First-principles data

HgZnTe2 [P-4m2]
functional: PET-OMat-S (machine-learned potential)
directionally averaged lattice thermal conductivity κ<sub>L</sub> at 300 K: 1.688 W m-1 K-1
phonon thermal conductivity κ<sub>ph</sub> in the plane normal to c at 300 K: 1.931 W m-1 K-1
c-axis lattice thermal conductivity at 300 K: 1.204 W m-1 K-1
Tr(κ<sub>L</sub>)/3 at 300 K with zero isotopic mass variance: 1.702 W m-1 K-1

Hf<sub>4</sub>VSn<sub>3</sub> [I4/mcm, tetragonal]
functional: r2SCAN
magnitude of the V quadrupole coupling constant: 4.47 MHz
highest zero-field quadrupole resonance frequency of the V nuclei: 0.958 MHz

InGaN<sub>2</sub>(100) [wurtzite (11-20)] covered by ScPt<sub>3</sub>(100)
functional: r2SCAN+rVV10
minimum distance across the interface d<sub>min</sub>: 2.05 Å
dipole potential step across the interface: 0.13 eV

YScN<sub>2</sub> [C2/m, monoclinic]
functional: SevenNet-l3i5+D3(BJ) (machine-learned potential)
V/N: 12.9 Å3/atom

CdHfN2 [R-3m], -0.8% biaxial strain in the (0001) plane
functional: PBEsol
min. optical phonon freq. at Γ (imag. as negative): 63.13 cm^-1
mean electronic dielectric constant ε<sub>∞</sub>: 9.585
polarization-averaged long-wavelength refractive index: 3.096

NbRuP [Pnma]
functional: r2SCAN+SOC
remark: The undoped crystal's own electrons and holes change the coefficient by 10 μV/K or more up to 10²¹ per cm³ at 300 K, up to 10²¹ at 600 K and up to 10²¹ at 900 K, and the second set's often at heavier doping and lower temperature too. Those values, of which some even have their sign reversed, hang on the overlap, and on giving electrons and holes the same relaxation time. r2SCAN can close a real gap. HSE06 gives these bands no gap
intrinsic Seebeck coefficient along the c axis at 300 K: 16 μV K⁻¹
intrinsic Seebeck coefficient along the c axis at 600 K: 23 μV K⁻¹
intrinsic Seebeck coefficient along the c axis at 900 K: 25 μV K⁻¹

Y<sub>2</sub>ZrO<sub>5</sub> [Pnma, orthorhombic], T = 300 K
functional: r2SCAN
ω at 50% κ<sub>ph</sub> accumulation: 81 cm^-1
ω at 90% κ<sub>ph</sub> accumulation: 197 cm^-1

K<sub>3</sub>Na<sub>2</sub>AuO<sub>2</sub>Te [P-4m2, tetragonal], +1% (001) biaxial strain
functional: HLE17
hole eff. mass (directional harmonic avg.): 1.530 m0

Ba<sub>3</sub>Sc<sub>2</sub>O<sub>5</sub>Te [P4/mmm, tetragonal], T = 600 K
functional: r2SCAN
median group velocity of heat-carrying phonons along the direction of lowest thermal conductivity: 1.8 km s⁻¹
median relaxation time τ of the heat carriers in the most thermally resistive direction: 9.0 ps

LiMnPO<sub>4</sub> [Cmcm, orthorhombic]
functional: HSE06
calculated VBM–CBM gap: 5.41 eV

SrAu2Ga2Sn [P-3m1], (11-20) surface, 9.0 Å film
functional: HSE12s
work function φ: 3.78 eV

Rb<sub>2</sub>CrO<sub>3</sub> [C2/c, monoclinic]
functional: r2SCAN+SOC
m<sub>orb</sub>(Cr) for M ∥ b: -0.030 Bohr magnetons

SrNi<sub>4</sub>O<sub>8</sub> [R-3m, rhombohedral]
functional: r2SCAN+U
Néel temperature: 3.6 K
T<sub>MF</sub>: 6.5 K
Curie–Weiss θ: -13 K
bandwidth of spin-wave excitations: 2.5 meV

3R-MoSe<sub>2</sub>, -1.6% uniaxial deformation along [0001]
functional: rev-vdW-DF2
strain energy per atom: 0.920 meV atom⁻¹
σ<sub>uniaxial</sub> (tensile > 0): -0.790 GPa

Tl<sub>4</sub>GeS<sub>4</sub> [Cc, monoclinic], conduction electrons
functional: r2SCAN+SOC
thermoelectric power (TEP) at 300 K with doping of 1e+18 per cubic centimetre: -537 μV K⁻¹
thermoelectric power (TEP) at 300 K with doping of 1e+19 per cubic centimetre: -343 μV K⁻¹
thermoelectric power (TEP) at 300 K with doping of 1e+20 per cubic centimetre: -178 μV K⁻¹
thermoelectric power (TEP) at 300 K with doping of 1e+21 per cubic centimetre: -63 μV K⁻¹

NaAgTiCl<sub>6</sub> [P312, trigonal]
functional: HSE06
calculated smallest direct gap: 2.40 eV
bandgap calculated with spin–orbit coupling (SOC): 2.26 eV

LiBa<sub>2</sub>ReN<sub>4</sub> [P2<sub>1</sub>/m, monoclinic], T = 600 K
functional: r2SCAN
κ<sub>lat</sub>: 1.6 W m-1 K-1
k<sub>L</sub> (no isotope scattering): 1.6 W m-1 K-1
lattice thermal conductivity at a crystallite size of 100 nm: 1.4 W m-1 K-1
phonon thermal diffusivity D<sub>ph</sub>: 0.73 mm²/s
heat capacity at constant volume (C<sub>v</sub>): 2.21 MJ/(m³ K)
heat-capacity-weighted anharmonic linewidth-to-frequency ratio in percent: 4.1

MgZrIrIn [F-43m, cubic]
functional: r2SCAN
min. optical phonon freq. at Γ (imag. as negative): 128.4 cm^-1

TaPdSi [P-62m]
functional: MACE-MPA-0 (machine-learned potential)
C44: 144.2 GPa
Poisson's ratio (Voigt–Reuss–Hill average): 0.316
longitudinal sound velocity v<sub>l</sub> (polycrystalline): 5.291 km s⁻¹
polycrystalline shear wave velocity: 2.745 km s⁻¹
elastic Debye temperature θ<sub>D</sub>: 371.3 K

fergusonite LuNbO<sub>4</sub> [C2/c, monoclinic], cerium at the lutetium position
functional: r2SCAN with HSE06 band edges
remark: further charges may be stable
FWHM at 300 K of the luminescence from hole capture by a centre of charge 0: 0.57 eV

TiNbF<sub>6</sub> [P-1, triclinic]
functional: r2SCAN+U
modulus of rigidity (G): 17 GPa
Young's modulus E: 30 GPa

Ca<sub>3</sub>Mn<sub>2</sub>Ir<sub>2</sub>O<sub>12</sub> [P1, triclinic]
functional: r2SCAN+U
C<sub>45</sub>: 5.3 GPa
C<sub>46</sub>: -5.0 GPa
C<sub>56</sub>: -2.9 GPa

Sc<sub>5</sub>P<sub>4</sub>S [I4/m, tetragonal]
functional: r2SCAN
modulus of rigidity (G): 74.0 GPa
Young's modulus E: 179 GPa
transverse contraction ratio: 0.21
density: 3.40 g/cm^3
bulk modulus under hydrostatic loading: 104 GPa
A<sub>U</sub>: 0.27

Cu2TeSeS2 [Cmc2_1]
functional: r2SCAN shifted to the HSE06 gap
calculated excess of the optical onset over the energy gap: 0.24 eV
threshold energy for direct absorption of 10 per micrometer: 1.64 eV
direct absorption coefficient at 589 nm: 50 per μm
ideal solar cell efficiency for a 0.5 μm thick absorber with direct absorption only: 25.0 %

CaBi<sub>2</sub>GeO<sub>6</sub> [R3, rhombohedral]
functional: SevenNet-0 (machine-learned potential)
V/N: 13.9 Å3/atom

Mg<sub>2</sub>SnGeN<sub>4</sub> [Pmn2<sub>1</sub>, orthorhombic]
functional: phonons at Γ and the response to a field (r2SCAN)
AMSET input static dielectric constant ε<sub>0</sub>: 9.2
effective PO phonon energy ħω_PO: 83 meV

Y11Ni4Al9 [Cmmm]
functional: r2SCAN
compression modulus: 74 GPa

non-crystalline In<sub>0.84</sub>Sn<sub>0.11</sub>Al<sub>0.05</sub>O<sub>1.555</sub>
functional: r2SCAN+rVV10
remark: a learned potential made the glass
density: 6.709 g/cm^3
elastic modulus: 110.359 GPa
average cation coordination number: 5.606
average distance between bonded atoms: 2.135 Å
energy of formation from the elements: -1.851 eV per atom

MnFeRhGe [F-43m, cubic]
functional: PET-OMat-S (machine-learned potential)
min. optical phonon freq. at Γ (imag. as negative): 196.6 cm^-1

Mg<sub>3</sub>MoN<sub>4</sub> [Pmn2<sub>1</sub>, orthorhombic], oxygen at the nitrogen position, site 4b, x/a = 0.23, y/b = 0.68, z/c = 0.6
functional: r2SCAN with HSE06 band edges
remark: further charges may be stable
zero-phonon line for hole capture in charge state 0: 3.32 eV
relaxation energy for hole capture in charge state 0: 0.82 eV
mean phonon energy ħω for hole capture at q = 0: 81 meV
HR factor S, lower limit (h⁺ capture, charge state 0): 10.2
classical hole capture barrier from the configuration coordinate diagram (initial charge 0): 1.90 eV
luminescence band maximum for radiative capture of a hole by the defect with charge 0: 2.50 eV

Cs<sub>2</sub>GaSb<sub>2</sub> [Pnma, orthorhombic]
functional: r2SCAN+rVV10
specific heat capacity at constant volume c<sub>V</sub> (T = 298 K): 0.210 kJ/(kg K)

Na<sub>5</sub>AgF<sub>6</sub> [C2/m, monoclinic]
functional: HSE06
calculated VBM–CBM gap: 4.78 eV